* Hf2MnCo (space group I4/mmm): PBEsol total magnetic moment 0.17 μB per formula unit
* AsGaSc$_2$ (space group Cmcm): r2SCAN+rVV10 net moment 0.00 μB/formula unit
* Ba$_2$GeN$_2$ (space group P4$_2$/mbc): r2SCAN total magnetic moment 0.00 μB/formula unit
* Ca$_3$Cl$_8$Tl$_2$ (space group C2/m): r2SCAN total spin moment 0.00 μB per formula unit
* AsBiTe$_3$ (space group R3m): r2SCAN+D4 total magnetic moment 0.00 μB/formula unit
* CoFeNi$_6$ (space group P4/mmm): PBEsol net magnetic moment 8.33 μB/formula unit
* AuC$_2$MnO$_6$ (space group R-3): PBE (remark: another spin order may be lower) net moment 4.0 μB per formula unit
* AgCa$_2$O$_8$P$_2$ (space group P-1): r2SCAN total magnetic moment 0.00 μB per formula unit
* Ag$_2$BeGeTe$_4$ (space group I-4): r2SCAN+rVV10 net moment 0.00 μB/formula unit
* Cr$_2$CuS$_4$Sc (space group P4/mmm): PBE total spin moment 0.00 μB/formula unit
* Ga$_2$Ti (space group I4$_1$/amd): r2SCAN net magnetic moment 0.00 μB per formula unit
* Gd$_3$MoO$_7$ (space group P2$_1$2$_1$2$_1$): r2SCAN+U net magnetic moment 0.00 μB/formula unit
* CdHg$_2$STe$_2$ (space group Cmc2$_1$): r2SCAN+rVV10 magnetic moment per formula unit 0.00 μB
* InScTe$_3$ (space group R-3m): r2SCAN+rVV10 total spin moment 0.00 μB/formula unit
* Cs$_2$CuF$_4$ (space group I4/mmm): PBEsol (remark: other calculations of this phase find no net moment) total magnetic moment 1.00 μB/formula unit
* T′-phase Nd$_{2}$CuO$_{4}$: AM05 (remark: 4f moments left out) magnetic moment per formula unit 0.00 μB